Q: What does r2SCAN+rVV10 give for C$_{8}$H$_{8}$K$_{2}$O$_{8}$Zn in C2/c, no. 15?
A: The conventional cell volume is 1185 Å³ and the number of atoms in the cell is 108.

Task: estimate the HISS result for TiAg$_{2}$Al intermetallic in Fm-3m, no. 225.
Answer: conventional cell volume 262.4 Å³ and number of atoms in the cell 16